Calculated properties

SrSn3Te4 (strontium tin telluride) [P4/mmm]; r2SCAN+rVV10; DOS effective mass m_d* of the conduction band: 0.40 m_e; CB effective density of states at 300 K: 6.4e+18 cm^-3; energy separation between the two lowest conduction bands: 0.00 eV; effective mass of a hole (m*_h): 0.062 m_e; hole density-of-states effective mass: 0.092 m_e; VB effective density of states at 300 K: 7e+17 cm^-3
Y3Ga5SiO14 [P3]; DFT-r2SCAN; r²SCAN energy gap without spin-orbit interaction: 4.40 eV
Y3Sn intermetallic [Pm-3m]; DFT-r2SCAN; atomic volume: 29 A^3/atom
Ru [Fmm2]; DFT-r2SCAN; mean Bader atomic volume of ruthenium: 13.7 Å³